DFT results

| Formula | Symmetry | Method | Result | experiment |
|---|---|---|---|---|
| Sc3VNi12 | P4/mmm | r2SCAN+SOC | magnetic anisotropy constant 0.031 MJ/m³; magnetic anisotropy energy 0.0074 meV per magnetic atom; spin magnetisation 0.06 T | - |
| LaMnRuC2 | I-4m2 | r2SCAN+SOC | magnetic anisotropy constant 1.64 MJ/m³; magnetic anisotropy energy 0.71 meV per magnetic atom; magnetic anisotropy field 10 T; magnetic hardness parameter 3.63; bound on the energy product 31 kJ/m³; spin magnetisation 0.40 T | - |
| TiNi12Zn3 | P4/mmm | r2SCAN+SOC | magnetic anisotropy constant -0.079 MJ/m³; magnetic anisotropy energy -0.0079 meV per magnetic atom; spin magnetisation 0.29 T | - |
| TaMn2Pt9 | P4/mmm | r2SCAN+SOC | magnetic anisotropy constant -1.90 MJ/m³; magnetic anisotropy energy -1.1 meV per magnetic atom; spin magnetisation 0.63 T | - |
| Ta2VF12 | P-1 | r2SCAN+SOC | magnetic anisotropy constant 0.023 MJ/m³; magnetic anisotropy energy 0.029 meV per magnetic atom; spin magnetisation 0.17 T | - |
| Zr2MnZn | P4/mmm | r2SCAN+SOC | magnetic anisotropy constant -0.38 MJ/m³; magnetic anisotropy energy -0.18 meV per magnetic atom; spin magnetisation 0.29 T | - |
| NbVS4 | Cmm2 | r2SCAN+SOC | magnetic anisotropy constant 0.0027 MJ/m³; magnetic anisotropy energy 0.0019 meV per magnetic atom | - |
| CoPt | I41/amd | r2SCAN+SOC | magnetic anisotropy constant -2.15 MJ/m³; magnetic anisotropy energy -0.36 meV per magnetic atom; spin magnetisation 1.05 T | CoPt (L1_0, P4/mmm): saturation magnetisation = 1.01 T; CoPt (phase not stated): magnetic anisotropy constant = 4.9 MJ/m³ (K1) |